A neutral Pt vacancy (site 1 of 5) in WPt14Pd (P4/mmm) (32-atom cell, from the pure elements) was studied in DFT-PBEsol, where its formation energy equals 0.99 eV.

Within r2SCAN + spin-orbit coupling, PdGeS₃ (C2/m, No. 12) (remark: The undoped crystal's own electrons and holes change the coefficient by 10 μV/K or more up to 10¹⁸ per cm³ at 900 K, and the second set's often at heavier doping and lower temperature too. Those values hang on the gap, and on giving electrons and holes the same relaxation time. r2SCAN usually makes a gap too narrow) is found to have a undoped Seebeck coefficient with scattering by density of states (900 K) of -559 μV/K.

Within r2SCAN+rVV10, CaMgTl₂I₆ (Pm, No. 6) is found to have a mean distance from Ca to its 6 nearest neighbours of 3.108 Å and a mean distance from Mg to its 6 nearest neighbours of 2.967 Å.

Y₂NS (R3̄m, No. 166) was studied in DFT-HSE06, where its free path beyond which half of the heat is carried at 300 K by the Boltzmann equation in HSE06 equals 63.8 nm and its share of the heat-carrying phonons' scattering that is by four-phonon collisions at 300 K by the Boltzmann equation in HSE06 equals 9.3 %.

Ti2VTe6 (C2/m) was studied in r2SCAN+rVV10, where its sizes of spin moments (with spin-orbit coupling, V) equals 1.78 μB.

Within r2SCAN+U, Cs₂VF₄ (I4/mmm, No. 139) (absolute temperature 300 K) is found to have a cubic forces at classical thermal displacements percent of harmonic of 25, a four phonon percent of heat carrying phonons scattering of 9 and a tunnelling percent of conductivity of 7.

BaCu₂GaGe (I4̄m2, No. 119) was studied in PET-MAD-S 1.6 (machine-learned potential), where its lowest optical phonon at the zone centre (negative if imaginary) equals 59.53 cm⁻¹.

Within HSE12s+SOC, the (010) surface of YTaN₂ (Pnma, No. 62) (slab thickness = 8.0 Å) is found to have a density of states within about 0.2 eV of the Fermi level of 0.290 states/eV per atom.

MoO(PO₄) (Pnma, No. 62) was studied in r2SCAN+U, where its bulk modulus equals 63 GPa.

Within DFT-r2SCAN, TbY₃V₄O₁₆ (C222, No. 21) is found to have an energy above hull of 0.0 meV/atom and a density of 4.59 g/cm³.

Within DFT-r2SCAN, Mg2AlSbO6 (R3) is found to have a largest shear thickness coupling k2 of 1.1 %, a largest clamped film e31f of 0.36 C/m² and a largest harvesting figure of 1.2 GPa.

The (101̄4) surface of KScO₂ (R3̄m, No. 166) was studied in DFT-r2SCAN, where its surface ionization energy equals 4.13 eV.